Simulation summary

Task: estimate the r2SCAN+rVV10 result for tetragonal La5P4F (I4).
Answer: resistivity times mean free path along worst axis 29.3 ×10⁻¹⁶ Ω m²

Q: What does r²SCAN give for tetragonal Fe6AlGe (P4/mmm)?
A: The resistivity times mean free path along worst axis is 12.6 ×10⁻¹⁶ Ω m² and the spin polarisation of current is 69 %.